Q: What does r2SCAN meta-GGA give for TaMo7 (space group Immm)?
A: The density is 11.13 g/cm³, the energy above competing phases is 3 meV/atom, the cohesive energy is 5.97 eV/atom and the states at Fermi level is 0.47 per eV per atom.

Q: What does r2SCAN meta-GGA give for a random substitutional alloy of W$_{0.375}$Mo$_{0.625}$O$_{3}$ (space group P2$_{1}$/c)?
A: The mixing energy is 3.5 meV/atom, the interaction parameter is 0.060 eV per shared site, the density is 5.49 g/cm³ and the volume above Vegard's law is -0.2 %.